{"compound": "TiRhAuSn", "space_group": "F-43m", "method": "HSE06", "unit cell volume (16 atoms) [Å³]": 269.1, "volume per atom [Å³]": 16.82}
{"compound": "La2IrAg", "space_group": "P4/mmm", "method": "rMS-RPBEl", "volume of the unit cell (Z = 1) [Å³]": 98.65, "volume per atom [Å³]": 24.66}
{"compound": "TiV2CN2", "space_group": "I4mm", "method": "TM", "cell volume V [Å³]": 108.9, "number of formula units Z": 2}
{"compound": "Sc2SiS", "space_group": "R-3m", "method": "r²SCAN", "cell volume V (hexagonal axes, Z = 3) [Å³]": 231.3}